Within PBEsol, BaSrCaSeO6 (F-43m) is found to have a volume of the conventional unit cell of 529.1 Å³ and a number of atoms in the cell of 40. Within HSE06, Ir4Cd3Si (Fmmm) is found to have a volume of the conventional unit cell (Z = 4) of 495.5 Å³. Sn4Pb4SeS5Te2 (Fmm2, No. 42) was studied in PET-OMat-S (machine-learned potential), where its volume of the conventional unit cell equals 1856 Å³ and its number of formula units Z equals 4. Within r2SCAN+U, NiLuO3 (R3, No. 146) is found to have a volume of the conventional unit cell (hexagonal axes) of 316.5 Å³ and a number of atoms in the cell of 30.